{"compound": "orthorhombic MgNiGe", "space_group": "Pnma", "method": "r2SCAN", "mean Bader basin volume (Mg) [Å³]": 5.9, "mean Bader basin volume (Ni) [Å³]": 16.5, "mean Bader basin volume (Ge) [Å³]": 22.5}
{"compound": "orthorhombic Y4GaGe3", "space_group": "Pmm2", "method": "r2SCAN", "mean Bader basin volume (Y) [Å³]": 17.3, "mean Bader basin volume (Ga) [Å³]": 27.4, "mean Bader basin volume (Ge) [Å³]": 29.1}
{"compound": "BaFe2Se4", "space_group": "I4/m", "method": "r2SCAN", "mean Bader basin volume (Ba) [Å³]": 29.4, "mean Bader basin volume (Fe) [Å³]": 12.4, "mean Bader basin volume (Se) [Å³]": 32.1}
{"compound": "orthorhombic LaCo2Ga3", "space_group": "Cmcm", "method": "r2SCAN", "mean Bader basin volume (La) [Å³]": 22.6, "mean Bader basin volume (Co) [Å³]": 14.2, "mean Bader basin volume (Ga) [Å³]": 16.7}